Computed values

CoNi4Ru [C2/m] by r2SCAN (remark: metallic, and in good metals electrons carry most of the heat) => bulk over shear modulus 2.21, longitudinal sound speed 6.06 km/s, transverse sound speed 3.22 km/s, mean sound speed 3.60 km/s, Debye temperature 478 K, minimum lattice thermal conductivity 1.4 W/(m K)
Ca3Ag6In5 [Immm] by r2SCAN => nearest neighbours (Ag–In) 2.78 Å, nearest neighbours (Ca–Ag) 3.20 Å
C₆Mn₂₃ [Fm3̄m, no. 225] by r2SCAN => net moment 0.29 μB per atom
ClGa₃Ge₃Na₄O₁₂ sodalite by r2SCAN => volume 16.5 Å³ per atom
Cd₂F₉Rb₃Sr [P3̄m1, no. 164] by r²SCAN shifted to the HSE06 gap => refractive index at long wavelengths 1.47, electronic permittivity 2.15, refractive index at 589 nm 1.47, birefringence at long wavelengths 0.001, birefringence at 589 nm 0.001, Abbe number 82
BN [F-43m], Be on B's site next to Be on B's site by PBE0 (remark: a level of Be_B–Be_B(0) may be missing) => transition level above valence band (0/-1) 0.54 eV
DyTaO4 [P2/c] by r2SCAN (remark: without LO-TO splitting) => top optical phonon 817 cm⁻¹
Pt6B [Fddd] by r2SCAN => shear modulus 33.5 GPa, Young's modulus 96.1 GPa, Poisson ratio 0.44, density 19.4 g/cm³, hydrostatic bulk modulus 245 GPa, universal anisotropy index 1.4